Calculated properties

| Formula | Space group | Method | Result |
|---|---|---|---|
| monoclinic NbOI2 | C2 | HSE06+D3(BJ) | conventional cell volume 410.8 Å³; number of formula units Z 4 |
| orthorhombic Rb2PdSe2 | Immm | r²SCAN | volume of the conventional unit cell 296.1 Å³; number of atoms in the cell 10; volume per atom 29.61 Å³ |
| cubic SrCa3Rh | Pm-3m | r²SCAN | conventional cell volume (Z = 1) 180.6 Å³ |
| cubic AuCu4Ag | F-43m | TM | volume of the unit cell 316.4 Å³; number of atoms in the cell 24 |